1. wurtzite GaAs [P63mc]: SCAN unit cell volume (Z = 2) 91.29 Å³
2. L12 LaPd₃ [No. 221]: PBEsol cell volume V (Z = 1) 71.48 Å³, volume per atom 17.87 Å³
3. orthorhombic CrPdGe [No. 62]: PBE conventional cell volume 185.8 Å³, number of formula units Z 4, volume per atom 15.48 Å³
4. hexagonal Mg₄Pd₂GaAl [No. 187]: PBEsol unit cell volume (8 atoms) 142.2 Å³